Task: estimate the band alignment in G0W0 (on r²SCAN's bands) result for the (101) face of orthorhombic Tl2TiO5 (Pnma) (against: water).
Answer: margin for making hydrogen at pH 7 by G0W0 -1.74 eV, margin for making oxygen at pH 7 by G0W0 2.17 eV and limiting margin for splitting neutral water by G0W0 -1.74 eV